First-principles data

PBEsol+DMFT predicts that the (110) surface of half-Heusler NiSbTi (6.2 Å thick layer) has a Sommerfeld parameter γ of 10.932 mJ/(mol K²).
PBEsol+DMFT predicts that the (100) surface of orthorhombic CCuN2 (Cmcm, #63) (7.4 Å thick layer) has a Sommerfeld parameter γ of 4.040 mJ/(mol K²).
PBEsol+DMFT gives tetragonal AlCo2Ti (P4/mmm, #123) a Sommerfeld parameter γ of 15.084 mJ/(mol K²).
PBEsol+DMFT gives monoclinic Al5Co2Ir2Ni (P2/m, #10) a Sommerfeld parameter γ of 11.42 mJ/(mol K²).
Experiment gives FeSe (P4/nmm) a Sommerfeld coefficient of 5.74 mJ/(mol K²) (single crystal). PBEsol+DMFT predicts that hexagonal FeSe (P6_3/mmc, #194) has a Sommerfeld parameter γ of 47.04 mJ/(mol K²).
PBEsol+DMFT gives orthorhombic MoO2 (Pbcn, #60) a Sommerfeld parameter γ of 3.957 mJ/(mol K²).
PBEsol+DMFT predicts that tetragonal La3Ni2Pd (P4/mmm, #123) has a Sommerfeld parameter γ of 15.024 mJ/(mol K²).
PBEsol+DMFT gives the (110) surface of CrFe2Al (P4/mmm) (7.8 Å film) a Sommerfeld parameter γ of 14.396 mJ/(mol K²).
PBEsol+DMFT gives Zr4RuAu (P4/mmm) a Sommerfeld parameter γ of 8.016 mJ/(mol K²).
PBEsol+DMFT predicts that orthorhombic TiW3 (Ama2, #40) has a Sommerfeld parameter γ of 9.200 mJ/(mol K²).
PBEsol+DMFT predicts that tetragonal Mg2Ni (I4/mcm, #140) has a Sommerfeld parameter γ of 2.295 mJ/(mol K²).
PBEsol+DMFT predicts that tetragonal AgCo2Ni (P4/mmm, #123) has a Sommerfeld parameter γ of 137.32 mJ/(mol K²).